Simulation summary

Task: estimate the r²SCAN+rVV10 result for orthorhombic Hg2 Mg1 S3 (space group Imm2).
Answer: C<sub>V</sub> at 50 K 52.8 J/(mol K), C<sub>V</sub> at 100 K 87.6 J/(mol K), C<sub>V</sub> at 200 K 124.8 J/(mol K), C<sub>V</sub> at 298 K 137.4 J/(mol K), C<sub>V</sub> at 600 K 146.4 J/(mol K) and C<sub>V</sub> at 1000 K 148.2 J/(mol K)

Q: What does r2SCAN give for trigonal Ag1 F6 Ga1 Mg1 (space group P-31c)?
A: The C<sub>V</sub> at 50 K is 43.2 J/(mol K), the C<sub>V</sub> at 100 K is 90.9 J/(mol K), the C<sub>V</sub> at 200 K is 157.5 J/(mol K), the C<sub>V</sub> at 298 K is 187.2 J/(mol K), the C<sub>V</sub> at 600 K is 214.2 J/(mol K) and the C<sub>V</sub> at 1000 K is 220.5 J/(mol K).

Q: What does r2SCAN give for cubic beryllium telluride (BeTe) (space group F-43m)?
A: The C<sub>V</sub> at 50 K is 12.2 J/(mol K), the C<sub>V</sub> at 100 K is 22.0 J/(mol K), the C<sub>V</sub> at 200 K is 34.8 J/(mol K), the C<sub>V</sub> at 298 K is 41.4 J/(mol K), the C<sub>V</sub> at 600 K is 47.4 J/(mol K) and the C<sub>V</sub> at 1000 K is 49.0 J/(mol K).

Q: What does r2SCAN give for orthorhombic Al6 Mn1 (space group Cmcm)?
A: The C<sub>V</sub> at 50 K is 19.6 J/(mol K), the C<sub>V</sub> at 100 K is 72.1 J/(mol K), the C<sub>V</sub> at 200 K is 133.0 J/(mol K), the C<sub>V</sub> at 298 K is 153.3 J/(mol K), the C<sub>V</sub> at 600 K is 168.7 J/(mol K) and the C<sub>V</sub> at 1000 K is 172.2 J/(mol K).

Task: estimate the r²SCAN+rVV10 result for K2Te2 (space group P-62m).
Answer: C<sub>V</sub> at 50 K 60.0 J/(mol K), C<sub>V</sub> at 100 K 85.2 J/(mol K), C<sub>V</sub> at 200 K 95.6 J/(mol K), C<sub>V</sub> at 298 K 98.0 J/(mol K), C<sub>V</sub> at 600 K 99.2 J/(mol K) and C<sub>V</sub> at 1000 K 99.6 J/(mol K)

Task: estimate the r²SCAN+rVV10 result for ZrMo2O8 (space group C2/m).
Answer: C<sub>V</sub> at 50 K 40 J/(mol K), C<sub>V</sub> at 100 K 98 J/(mol K), C<sub>V</sub> at 200 K 167 J/(mol K), C<sub>V</sub> at 298 K 204 J/(mol K), C<sub>V</sub> at 600 K 249 J/(mol K) and C<sub>V</sub> at 1000 K 264 J/(mol K)
Experimentally, ZrMo2O8 (cubic, Pa-3) has a heat capacity of 210.06 J/(mol K) (298.15 K).

Q: What does r2SCAN give for monoclinic La2 N2 S1 (space group C2/c)?
A: The C<sub>V</sub> at 50 K is 26.0 J/(mol K), the C<sub>V</sub> at 100 K is 59.5 J/(mol K), the C<sub>V</sub> at 200 K is 92.0 J/(mol K), the C<sub>V</sub> at 298 K is 105.0 J/(mol K), the C<sub>V</sub> at 600 K is 118.0 J/(mol K) and the C<sub>V</sub> at 1000 K is 122.0 J/(mol K).

Task: estimate the r2SCAN result for cubic F6 Pd1 Rb2 (space group Fm-3m).
Answer: C<sub>V</sub> at 50 K 71.1 J/(mol K), C<sub>V</sub> at 100 K 118.8 J/(mol K), C<sub>V</sub> at 200 K 169.2 J/(mol K), C<sub>V</sub> at 298 K 192.6 J/(mol K), C<sub>V</sub> at 600 K 215.1 J/(mol K) and C<sub>V</sub> at 1000 K 220.5 J/(mol K)

Q: What does r2SCAN give for tetragonal O4 Pt1 Ti1 (space group I4<sub>1</sub>md)?
A: The C<sub>V</sub> at 50 K is 12.0 J/(mol K), the C<sub>V</sub> at 100 K is 39.0 J/(mol K), the C<sub>V</sub> at 200 K is 82.2 J/(mol K), the C<sub>V</sub> at 298 K is 108.6 J/(mol K), the C<sub>V</sub> at 600 K is 136.8 J/(mol K) and the C<sub>V</sub> at 1000 K is 144.6 J/(mol K).

Task: estimate the r²SCAN+rVV10 result for NiAs-type scandium monotelluride (ScTe).
Answer: C<sub>V</sub> at 50 K 17.0 J/(mol K), C<sub>V</sub> at 100 K 34.6 J/(mol K), C<sub>V</sub> at 200 K 45.0 J/(mol K), C<sub>V</sub> at 298 K 47.6 J/(mol K), C<sub>V</sub> at 600 K 49.4 J/(mol K) and C<sub>V</sub> at 1000 K 49.6 J/(mol K)

Task: estimate the r2SCAN result for trigonal O6 Pt1 Sb1 Zn1 (space group P-31c).
Answer: C<sub>V</sub> at 50 K 27.0 J/(mol K), C<sub>V</sub> at 100 K 67.5 J/(mol K), C<sub>V</sub> at 200 K 130.5 J/(mol K), C<sub>V</sub> at 298 K 167.4 J/(mol K), C<sub>V</sub> at 600 K 207.0 J/(mol K) and C<sub>V</sub> at 1000 K 217.8 J/(mol K)

Task: estimate the r²SCAN+U+rVV10 result for Rb2MnBr4 (space group I4/mmm).
Answer: C<sub>V</sub> at 50 K 109.2 J/(mol K), C<sub>V</sub> at 100 K 149.8 J/(mol K), C<sub>V</sub> at 200 K 167.3 J/(mol K), C<sub>V</sub> at 298 K 171.5 J/(mol K), C<sub>V</sub> at 600 K 173.6 J/(mol K) and C<sub>V</sub> at 1000 K 174.3 J/(mol K)

Q: What does r²SCAN+U give for monoclinic Cr1 O7 Rb1 V2 (space group P2/c)?
A: The C<sub>V</sub> at 50 K is 32 J/(mol K), the C<sub>V</sub> at 100 K is 82 J/(mol K), the C<sub>V</sub> at 200 K is 158 J/(mol K), the C<sub>V</sub> at 298 K is 200 J/(mol K), the C<sub>V</sub> at 600 K is 250 J/(mol K) and the C<sub>V</sub> at 1000 K is 264 J/(mol K).

Q: What does r²SCAN+rVV10 give for trigonal scandium sesquitelluride (Sc2Te3) (space group P-31c)?
A: The C<sub>V</sub> at 50 K is 50.0 J/(mol K), the C<sub>V</sub> at 100 K is 90.5 J/(mol K), the C<sub>V</sub> at 200 K is 114.0 J/(mol K), the C<sub>V</sub> at 298 K is 119.5 J/(mol K), the C<sub>V</sub> at 600 K is 123.5 J/(mol K) and the C<sub>V</sub> at 1000 K is 124.0 J/(mol K).

Q: What does r²SCAN+U give for rhombohedral Ba1 Ni4 O8 (space group R-3m)?
A: The C<sub>V</sub> at 50 K is 30 J/(mol K), the C<sub>V</sub> at 100 K is 72 J/(mol K), the C<sub>V</sub> at 200 K is 168 J/(mol K), the C<sub>V</sub> at 298 K is 230 J/(mol K), the C<sub>V</sub> at 600 K is 295 J/(mol K) and the C<sub>V</sub> at 1000 K is 313 J/(mol K).

Q: What does r2SCAN give for tetragonal ordered Mg<sub>2</sub>Ge<sub>0.5</sub>Si<sub>0.5</sub> (space group P4/mmm)?
A: The C<sub>V</sub> at 50 K is 11.1 J/(mol K), the C<sub>V</sub> at 100 K is 37.2 J/(mol K), the C<sub>V</sub> at 200 K is 60.9 J/(mol K), the C<sub>V</sub> at 298 K is 68.1 J/(mol K), the C<sub>V</sub> at 600 K is 73.2 J/(mol K) and the C<sub>V</sub> at 1000 K is 74.1 J/(mol K).